Crystal; Space group; Method; r2SCAN E_ads(N2, molecular) [eV]
Cr3MnAl2(110) slab; P4mm; r²SCAN; -0.42